Task: estimate the B3LYP result for MgFeF4 (Cmmm) (remark: other calculations of this phase find no net moment).
Answer: total spin moment per formula unit 4.00 μB

Task: estimate the r2SCAN meta-GGA result for scandium niobium oxide (ScNbO3) (P-3m1).
Answer: net moment 0.00 μB per formula unit

Task: estimate the optB86b-vdW result for Mo3HSF23 (I4mm).
Answer: total spin moment 0.00 μB per formula unit

Task: estimate the r2SCAN+U+rVV10 result for vanadium rhenium bromide (VReBr6) (P-62m).
Answer: magnetic moment 0.00 μB/formula unit

Q: What does r2SCAN meta-GGA give for Sc7C2Cl10 (C2/m)?
A: The total magnetic moment is 0.00 μB/formula unit.

Q: What does revTPSS give for the Co-Pt compound CoPt (Pm-3m) (remark: another spin order may be lower)?
A: The total magnetic moment is 2.36 μB per formula unit.

Q: What does r2SCAN+rVV10 give for Zn(NH2)F (I2_12_12_1)?
A: The magnetic moment is 0.00 μB/formula unit.

Q: What does r2SCAN meta-GGA give for Mn2IrCo2PdAl2 (P-4m2)?
A: The total spin moment is 9.16 μB per formula unit.

Q: What does r2SCAN meta-GGA give for nickel tungsten sulfide (NiW4S8) (P2_1/m)?
A: The net magnetic moment is 0.00 μB per formula unit.

Task: estimate the r2SCAN meta-GGA result for PbWO3(TeO3) (Cm).
Answer: net moment 0.00 μB per formula unit

Task: estimate the r2SCAN meta-GGA result for indium boride (In2B) (P6/mmm).
Answer: total spin moment 0.00 μB/formula unit

Task: estimate the r2SCANh result for zinc tantalum nitride (Zn2TaN3) (Cmc2_1).
Answer: magnetic moment 0.00 μB/formula unit

Task: estimate the B3LYP result for rodolicoite (FePO4) (remark: not the ground state).
Answer: magnetic moment per formula unit 5.00 μB

Task: estimate the r2SCAN meta-GGA result for NaLi2H3 (C2/m).
Answer: net moment 0.00 μB per formula unit

Q: What does GGA-PBEsol give for strontium lithium iron oxide (SrLiFeO3) (P2/m) (remark: another spin order may be lower)?
A: The net moment is 3.0 μB/formula unit.

Task: estimate the r2SCAN meta-GGA result for GaAlTeO6 (P4_2nm).
Answer: total magnetic moment 0.00 μB per formula unit

Task: estimate the r2SCAN+U result for Mn2ThO6 (P-31m).
Answer: total magnetic moment per formula unit 0.00 μB

Q: What does r2SCAN meta-GGA give for lithium cadmium germanide (LiCd2Ge) (Fm-3m)?
A: The magnetic moment per formula unit is 0.00 μB.

Q: What does r2SCAN meta-GGA give for the Lu-Fe compound LuFe2 (P6_3/mmc)?
A: The net magnetic moment is 3.83 μB per formula unit.

Q: What does r2SCAN meta-GGA give for Cu2MgSiTeS3 (Cm)?
A: The magnetic moment is 0.00 μB per formula unit.

Task: estimate the r2SCAN meta-GGA result for titanium vanadium chromium nitride (Ti3VCrN5) (R3m) (remark: another spin order may be lower).
Answer: net moment 3.59 μB per formula unit

Task: estimate the r2SCAN+U+rVV10 result for magnesium vanadium bromide (Mg2VBr6) (C2/m).
Answer: net magnetic moment 0.00 μB per formula unit

Task: estimate the HISS result for MnCdCl2 (C2/m).
Answer: magnetic moment 0.00 μB per formula unit

Q: What does r2SCAN meta-GGA give for tantalum cobalt zinc boride (Ta2Co5ZnB2) (P4/mbm)?
A: The net moment is 0.00 μB per formula unit.